We ran r²SCAN on orthorhombic Li$_2$RuTeO$_6$ (Pnn2) and found that its conventional cell volume (20 atoms) is 209.2 Å³.

We ran PBE on Pr2Ni7P4 (Pmn21) and found that its cell volume V is 365.8 Å³ and its number of atoms in the cell is 26.

When W3MoSe4Te4 (Pmm2) is calculated with PBE+D3(BJ), the volume of the unit cell is 265.4 Å³ and the number of formula units Z is 1.

We ran MS-PBEl on tetragonal ZrRu$_2$Si$_2$ (I4/mmm) and found that its unit cell volume is 155.1 Å³ and its number of atoms in the cell is 10.

We ran LDA on trigonal CdZn$_3$S$_4$ (P3m1) and found that its cell volume is 160.1 Å³ and its number of formula units Z is 1.

We ran HSE06 on orthorhombic HfZr$_2$Pt$_3$In$_3$ (Amm2) and found that its unit-cell volume is 348.7 Å³ and its number of formula units Z is 2.

When BaAu2GaAl (I-4m2) is calculated with r2SCAN+D3(BJ)-ATM+SOC, the cell volume V is 226.3 Å³ and the number of atoms in the cell is 10.

When tetragonal SrCu$_4$Ga$_4$ (I4/m) is calculated with PET-OMat-S (machine-learned potential), the volume of the unit cell (Z = 2) is 327.6 Å³.

When trigonal HfSn$_2$S$_5$Se (P3m1) is calculated with r2SCAN+D3(BJ), the volume of the conventional unit cell (Z = 1) is 210.0 Å³.

We ran r²SCAN on tetragonal NaSrRuO$_4$ (I4mm) and found that its cell volume (Z = 2) is 183.1 Å³.

When L12 NbZn$_3$ is calculated with r²SCAN, the unit cell volume is 59.36 Å³ and the number of atoms in the cell is 4.

We ran r2SCAN+rVV10 on rhombohedral Er7IrI12 (R-3) and found that its conventional cell volume (hexagonal axes, Z = 3) is 2164 Å³.

We ran LDA on Pb4SnS5 (Immm) and found that its unit cell volume (Z = 2) is 493.1 Å³.

We ran rev-vdW-DF2 on orthorhombic TiMo$_2$WTe$_8$ (Pmm2) and found that its volume of the unit cell is 307.0 Å³ and its number of formula units Z is 1.

When RhCo4Al5 (P4/mmm) is calculated with r²SCAN, the unit cell volume (10 atoms) is 116.7 Å³ and the volume per atom is 11.67 Å³.

When NiAs-type PtBi (P6$_3$/mmc) is calculated with SevenNet-0 (machine-learned potential), the unit cell volume (4 atoms) is 94.70 Å³.